Calculated properties

With r2SCAN+rVV10, we obtain for V2MoO8(010) deposited on TiO2(112) (I4_1/amd) a work of separation of 1.13 J/m², a shortest distance across of 1.79 Å and an interface dipole of 0.997 eV.